[DFT (r2SCAN)] Ba2MgB6O12 [No. 148]: volume of the conventional unit cell (hexagonal axes) = 720.7 Å³, number of formula units Z = 3
[DFT (r2SCAN)] NaY3SiS7 [No. 173]: volume of the conventional unit cell = 491.8 Å³, number of formula units Z = 2, volume per atom = 20.49 Å³
[AM05] PrPt [No. 62]: volume of the conventional unit cell = 189.8 Å³, number of formula units Z = 4
[PET-OMat-S (machine-learned potential)] W4Mo [No. 12]: volume of the conventional unit cell = 161.0 Å³, number of formula units Z = 2
[DFT-PBEsol] Mo2WPd3AlGe2 [Pm]: volume of the conventional unit cell = 133.9 Å³, number of formula units Z = 1
[WC] Rb2GeBr4 [No. 139]: volume of the conventional unit cell (Z = 2) = 507.1 Å³
[MACE-MPA-0 (machine-learned potential)] MnSnF6 [No. 2]: volume of the conventional unit cell (8 atoms) = 133.1 Å³
[MACE-MPA-0 (machine-learned potential)] Ba5Bi2OS [P4/mmm]: volume of the conventional unit cell (9 atoms) = 346.7 Å³
[r2SCAN+D3(BJ)] HfW2Se8 [No. 164]: volume of the conventional unit cell = 315.3 Å³, number of atoms in the cell = 11
[DFT (r2SCAN)] Cu2MgGeSe4 [I-4]: volume of the conventional unit cell = 361.8 Å³, number of formula units Z = 2
[hybrid DFT (HSE06)] majindeite (Mg2Mo3O8): volume of the conventional unit cell (26 atoms) = 282.4 Å³, volume per atom = 10.86 Å³
[rMS-RPBEl] TaPdAg [No. 107]: volume of the conventional unit cell = 97.77 Å³, number of formula units Z = 2, volume per atom = 16.29 Å³
[DFT (r2SCAN)] Ni3PdS4 [No. 84]: volume of the conventional unit cell (Z = 2) = 242.1 Å³, volume per atom = 15.13 Å³
[PET-OMat-S (machine-learned potential)] Ga4AlP5 [No. 160]: volume of the conventional unit cell (hexagonal axes, 30 atoms) = 626.0 Å³, volume per atom = 20.87 Å³
[PET-OMat-S (machine-learned potential)] alpha-copper indium diselenide: volume of the conventional unit cell (16 atoms) = 405.7 Å³
[PET-MAD-S 1.6 (machine-learned potential)] cubic perovskite lanthanum aluminate: volume of the conventional unit cell (Z = 1) = 53.86 Å³, volume per atom = 10.77 Å³
[PET-OMat-S (machine-learned potential)] KMnTe2 [No. 119]: volume of the conventional unit cell = 266.5 Å³, number of formula units Z = 2, volume per atom = 33.32 Å³
[DFT-PBEsol] Cu2AgZn [P4/mmm]: volume of the conventional unit cell = 52.70 Å³, number of formula units Z = 1, volume per atom = 13.17 Å³
[DFT (r2SCAN)] NbNi12Sn3 [No. 123]: volume of the conventional unit cell (16 atoms) = 198.6 Å³, volume per atom = 12.41 Å³
[DFT (r2SCAN)] Ru4Co2MnNi [No. 38] (remark: doubtful): volume of the conventional unit cell = 198.9 Å³, number of formula units Z = 2
[HISS] Nb3Co2Cu [No. 164]: volume of the conventional unit cell (6 atoms) = 83.77 Å³, volume per atom = 13.96 Å³
[DFT (r2SCAN)] Nb6RuZn [No. 123]: volume of the conventional unit cell (Z = 1) = 136.2 Å³
[DFT (r2SCAN)] In2(CN2)3 [No. 167]: volume of the conventional unit cell (hexagonal axes, Z = 6) = 929.9 Å³, volume per atom = 14.09 Å³
[DFT (r2SCAN)] VWP2 [No. 44]: volume of the conventional unit cell = 110.6 Å³, number of atoms in the cell = 8